r²SCAN+U gives a random mixed crystal of Fe0.25Ni0.75Ta2O6 (P4_2/mnm, #136) an average magnitude of the local Ni spin moment (atomic spheres) of 1.71 μ_B and an average magnitude of the local Fe spin moment (atomic spheres) of 3.47 μ_B.